{"formula": "Rh2CoPb", "sg": "I4/mmm", "xc": "LDA", "magnetocrystalline anisotropy per volume (positive for an easy axis) [MJ/m³]": -0.929, "orbital moment of the most magnetic element [μB]": 0.145, "Poisson's ratio (Hill average)": 0.363, "longitudinal speed of sound in a polycrystal [km/s]": 4.678, "transverse speed of sound in a polycrystal [km/s]": 2.170, "elastic Debye temperature [K]": 298.4}